When CoCrPt$_2$ (P4/mmm) is calculated with DFT-r2SCAN, the EFG asymmetry parameter η at the Cr site is 0.00, the EFG V$_{zz}$ (Co) is -2.02 ×10²¹ V/m² and the EFG asymmetry parameter η at the Co site is 0.00. We ran DFT-r2SCAN on LiMgPd4Sn2 (R-3m) and found that its EFG asymmetry parameter η at the Sn site is 0.00.